r2SCAN+rVV10 run on P-4m2 CdZnTe2(100) [zincblende (110)] on P63/mmc MoTe2(0001), fit 2 finished: work of separation = 0.228 J/m², shortest distance across = 3.76 Å, interface dipole = 0.0743 eV
r2SCAN shifted to the HSE06 gap run on O3 Pd1 Zn1 [R3̄] finished: onset of direct absorption at 1 per μm = 2.90 eV, theoretical onset above band gap = 0.14 eV, onset of direct absorption at 10 per μm = 3.16 eV, direct absorption at 589 nm = 0.00 per μm, efficiency of an ideal solar cell 0.5 μm thick by direct absorption = 5.4 %
r2SCAN+SOC run on Ag1 Al2 Y1 Zn1 [I4mm] finished: volume = 19 Å³ per atom
r²SCAN run on Ti3TaWC5 [R3m], neutral Ta-on-Ti antisite (site 3 of 3), 40-atom cell, from the pure elements finished: defect formation energy = 0.8 eV
HSE run on Br8 In3 Mn1 Na3 [R3̄m] finished: sizes of the largest moments within atomic spheres (Mn) = 4.59 μB
r²SCAN run on Cr5 Fe1 V6 [Immm] finished: shear modulus = 62.4 GPa, Young's modulus = 161 GPa, Poisson ratio = 0.29, density = 6.80 g/cm³, hydrostatic bulk modulus = 130 GPa, universal anisotropy index = 1.1
r²SCAN run on CaInGa4 [P6/mmm] finished: states at the Fermi level per eV per atom of its element (Ca 3d) = 0.32, states at the Fermi level per eV per atom of its element (In 5s) = 0.14, states at the Fermi level per eV per atom of its element (In 5p) = 0.15, states at the Fermi level per eV per atom of its element (Ga 4s) = 0.046, states at the Fermi level per eV per atom of its element (Ga 4p) = 0.29
GGA-PBEsol run on Ge1 Pt1 V1 [P2₁/m], +1.5% equibiaxial strain in (100) (remark: without LO-TO splitting) finished: top optical phonon = 299 cm⁻¹
r2SCAN+U run on O12 V5 [C2], T = 300 K finished: lattice thermal conductivity (a) = 1.1 W/(m K), lattice thermal conductivity (b) = 1.0 W/(m K), lattice thermal conductivity (c) = 1.6 W/(m K)
r²SCAN run on In1 Sr2 Zn5 [Cmcm] finished: unscreened plasma energy of free electrons = 3.64 eV, least unscreened plasma energy over polarisations = 2.68 eV, lowest plasmon = 11.08 eV, plasmonic quality −ε1/ε2 at 633 nm = 0.56, sunlight absorbed by an opaque piece = 32 %, daylight through a 10 nm film = 31 %
r²SCAN run on CaRuSi [P4/nmm] finished: wavelength (dip in reflectance) = 630 nm, reflectance (dip in reflectance) = 39 %
r²SCAN run on Co1 V7 [Im3̄m] finished: lattice constant a = 5.877 Å
r2SCAN+rVV10 run on C₁₈H₂₀Cu₂I₂N₂O₄S₂ [P1̄] finished: shear modulus = 8.8 GPa, Young's modulus = 22.6 GPa, Poisson ratio = 0.29, density = 2.40 g/cm³, hydrostatic bulk modulus = 15.6 GPa, universal anisotropy index = 3.3
r²SCAN run on As1 Ge1 Ni14 [P4/mmm] finished: volume = 11 Å³ per atom
r²SCAN run on Co4 Sc5 Sn1 [P4/mmm] finished: log moment slope with log volume = 1.65, hydrostatic bulk modulus = 92.9 GPa
r²SCAN run on Al1 Sc1 Si2 [I4̄m2] finished: resistivity times mean free path along worst axis = 19.9 ×10⁻¹⁶ Ω m²
r2SCAN+SOC run on In1 La1 O1 Se2 [P4/nmm], conduction electrons (remark: The undoped crystal's own electrons and holes change the coefficient by 10 μV/K or more up to 10¹⁸ per cm³ at 900 K, and the second set's often at heavier doping and lower temperature too. Those values hang on the gap, and on giving electrons and holes the same relaxation time. r2SCAN usually makes a gap too narrow. HSE06 gives these bands a gap of 1.59 eV) finished: highest power factor over relaxation time (with a coefficient of at least 100 microvolt per K, 300 K) = 4.3 ×10¹⁰ W/(m K² s)
r²SCAN run on U3TiGe5 [P63/mcm] finished: states at the Fermi level = 0.88 per eV per atom
r2SCAN+D3(BJ) run on CuBiS2 [I-42d] (remark: doubtful: it includes the strain energy of another functional's geometry) finished: energy of formation = -0.3 eV per atom [measured: CuBiS2 (Pnma): formation enthalpy = -138.2 kJ/mol, or -0.3581 eV/atom (298 K, EMF)]
r2SCAN+SOC run on Ag3 Cr1 F1 O4 [P4̄3m] finished: valence spin splitting = 0.00 meV, valence spin splitting coefficient α = 0.05 eV Å, conduction spin splitting = 0.00 meV
r2SCAN+U run on Mg2Ni2Ta2O9 [Pbcn], (100) surface finished: surface energy = 1.2 J/m²
r²SCAN run on low-temperature monoclinic BaBiO₃ [P2₁/c], T = 300 K finished: frequency below which heat is carried in 100 nm grains (50%) = 94 cm-1, frequency below which heat is carried in 100 nm grains (90%) = 399 cm-1
r²SCAN run on Bi6 F1 O8 [R3̄] finished: volume = 17 Å³ per atom
GGA-PBEsol run on SrP3 [C2/m] finished: energy of formation = -0.7 eV per atom
r2SCAN+rVV10 run on C₁₄H₁₃AgF₆N₅P [P1̄] finished: field gradient Vzz (Ag) = -22.0 ×10²¹ V/m², field gradient's asymmetry (Ag) = 0.18, field gradient Vzz (P) = -0.178 ×10²¹ V/m², field gradient's asymmetry (P) = 0.43
r²SCAN run on Ba2 Be1 N2 [I4/mmm] finished: electron density of states mass = 3.0 m_e, effective density of conduction states at 300 K = 1.3e+20 per cm³, distance to the next conduction band = 1.18 eV, hole mass = 0.91 m_e, hole density of states mass = 2.5 m_e, effective density of valence states at 300 K = 9.7e+19 per cm³
HSE06+SOC run on As2 Mg1 [I4₁22], conduction electrons finished: Seebeck coefficient at 600 K (doping 1e+18 per cm³) = -368 μV/K, Seebeck coefficient at 600 K (doping 1e+19 per cm³) = -189 μV/K, Seebeck coefficient at 600 K (doping 1e+20 per cm³) = -118 μV/K
r²SCAN run on Al3 Ca1 [P2₁/m], treated as non-magnetic finished: energy of formation = -0.3 eV per atom
r2SCAN+rVV10 run on Rb2CuIrCl6 [P-3m1] finished: mean Bader basin volume (Rb) = 27.3 Å³, mean Bader basin volume (Cu) = 11.6 Å³, mean Bader basin volume (Ir) = 14.6 Å³, mean Bader basin volume (Cl) = 27.2 Å³
r²SCAN run on Al1 Na1 P2 S6 [Fdd2] finished: powder d = 2.14 pm/V, largest d with pump and harmonic polarised alike = 3.89 pm/V, Miller ratio = 0.063 pm/V
r²SCAN run on half-Heusler ScNiSb finished: net moment = 0.0 μB per atom
r2SCAN+U+rVV10 run on KUVCl6 [P-31c] finished: site moments (U) = 2.71 μB, site moments (V) = 2.51 μB